Calculated properties

## orthorhombic TlF(100)/γ-Bi$_2$MoO$_6$(120)
r2SCAN+rVV10 results
ideal work of separation: 0.28 J/m2
shortest interatomic distance across the interface: 2.81 angstrom
interface dipole Δ: -0.33 eV

## Pbam Y4C5(010) on P213 RhSi(110)
r2SCAN+rVV10 results
ideal work of separation: 3.10 J/m2
shortest interatomic distance across the interface: 1.84 angstrom
work function of the film minus that of the substrate: -1.97 eV

## orthorhombic Ag$_2$SeO$_4$(001)/hexagonal MoSe$_2$(0001)
r2SCAN+rVV10 results
ideal work of separation: 0.370 J/m2
shortest interatomic distance across the interface: 3.14 angstrom
interface dipole Δ: 0.562 eV

## P63/mcm Zr5Al3C(10-10) on F-43m GaP(100)
r2SCAN+rVV10 results
remark: this method failed a lab check: work of separation
ideal work of separation: 2.23 J/m2

## orthorhombic Si$_2$CN$_4$(100)/orthorhombic GeSe(100)
r2SCAN+rVV10 results
ideal work of separation: 0.66 J/m2
shortest interatomic distance across the interface: 1.95 angstrom
interface dipole Δ: 0.96 eV

## tetragonal Mn$_2$Au(001)/D03 LaMg$_3$(100)
r2SCAN+rVV10 results
ideal work of separation: 2.88 J/m2
shortest interatomic distance across the interface: 2.74 angstrom
work function of the film minus that of the substrate: 1.24 eV

## rhombohedral Bi$_2$Te$_2$Se(0001)/orthorhombic Sb$_2$S$_3$(100)
r2SCAN+rVV10 results
ideal work of separation: 0.216 J/m2
shortest interatomic distance across the interface: 3.57 angstrom
interface dipole Δ: -0.0725 eV

## cubic Fe(100)/half-Heusler YNiSb(100)
r2SCAN+rVV10 results
remark: this method failed a lab check: work of separation
ideal work of separation: 2.57 J/m2

## bcc Li(111)/fcc Pt(111)
r2SCAN+rVV10 results
ideal work of separation: 3.68 J/m2
shortest interatomic distance across the interface: 2.53 angstrom
work function of the film minus that of the substrate: -2.95 eV

## tetragonal SrO$_2$(001)/orthorhombic SrSnO$_3$(010)
r2SCAN+rVV10 results
ideal work of separation: 0.857 J/m2
shortest interatomic distance across the interface: 2.21 angstrom
interface dipole Δ: -0.486 eV

## cubic NaF(100)/tetragonal AgAlSe$_2$(110)
r2SCAN+rVV10 results
ideal work of separation: 0.393 J/m2
shortest interatomic distance across the interface: 1.73 angstrom
interface dipole Δ: -1.66 eV

## orthorhombic PtGe$_2$(101)/L12 ScRh$_3$(100), coincidence cell 2
r2SCAN+rVV10 results
ideal work of separation: 3.80 J/m2
shortest interatomic distance across the interface: 2.35 angstrom
work function of the film minus that of the substrate: -0.556 eV

## α-Ta(110)/orthorhombic P$_2$O$_5$(100)
r2SCAN+rVV10 results
remark: this method failed a lab check: work of separation
ideal work of separation: 0.312 J/m2

## rhombohedral Ni$_3$C(10-14)/α-Np(001)
r2SCAN+rVV10 results
ideal work of separation: 4.37 J/m2
shortest interatomic distance across the interface: 2.34 angstrom
work function of the film minus that of the substrate: 1.08 eV

## P63/mmc Ru(0001) on Pm-3m YMg(111)
r2SCAN+rVV10 results
ideal work of separation: 3.24 J/m2
shortest interatomic distance across the interface: 2.69 angstrom
work function of the film minus that of the substrate: 2.37 eV

## P21/m HfSe3(001) on P-1 HfZrO4(001) [baddeleyite (001)]
r2SCAN+rVV10 results
ideal work of separation: 0.400 J/m2
shortest interatomic distance across the interface: 3.00 angstrom
interface dipole Δ: -0.645 eV